* Zn3MnO4 (Pmc21): r2SCAN+U+rVV10 conventional cell volume 193.0 Å³, number of formula units Z 2